Calculated properties

rSCAN gives a neutral gallium antisite on the indium site (Ga_In) (site 3 of 3) in ordered In0.5Ga0.5As [Amm2, #38] (32-atom simulation cell, with respect to the elemental phases) (remark: doubtful: it includes the strain energy of another functional's geometry) a formation energy of -0.10 eV.
rev-vdW-DF2 gives a neutral molybdenum antisite on the sulfur site (Mo_S) in MoVS2Se2 [P-6m2, #187] (24-atom simulation cell, with respect to the elemental phases) a formation energy of 4.59 eV.
MACE-MPA-0 (machine-learned potential) gives a neutral Sn vacancy in SnSi3 [P-4m2] (32-atom cell, Si-rich) a formation energy of 2.28 eV.
PBEsol+D3(BJ) predicts that a neutral vacancy on the sulfur sublattice (V_S) (site 2 of 2) in lithium orthothioborate (Li3BS3) [Pnma, #62] (28-atom simulation cell, with respect to the elemental phases) (remark: doubtful: it includes the strain energy of another functional's geometry) has a formation energy of 4.41 eV.
rSCAN gives a neutral vacancy on the arsenic sublattice (V_As) (next to 4 Ga) in ordered Ga0.8Al0.2As [I-4, #82] (40-atom simulation cell, with respect to the elemental phases) (remark: doubtful: it includes the strain energy of another functional's geometry) a formation energy of 3.97 eV.
MACE-MPA-0 (machine-learned potential) gives a neutral vacancy on the tellurium sublattice (V_Te) (next to 3 As and 3 Ge) in Ge2SbAsTe5 [P3m1, #156] (36-atom simulation cell, with respect to the elemental phases) (remark: doubtful: it includes the strain energy of another functional's geometry) a formation energy of 1.59 eV.
DFT-LDA predicts that a neutral vacancy on the tellurium sublattice (V_Te) (site 3 of 3) in ordered HfSe0.5Te1.5 [P3m1, #156] (24-atom simulation cell, with respect to the elemental phases) (remark: doubtful: it includes the strain energy of another functional's geometry) has a formation energy of 0.95 eV.
r²SCAN+D4+SOC gives a neutral vacancy on the selenium sublattice (V_Se) (site 1 of 3) in ordered In0.5Ga0.5S0.25Se0.75 [P3m1, #156] (biaxially strained by +1% in the (0001) plane (ordered-cell indices), supercell of 32 atoms, chemical potentials of the pure elements) (remark: doubtful: it includes the strain energy of another functional's geometry) a formation energy of 2.37 eV.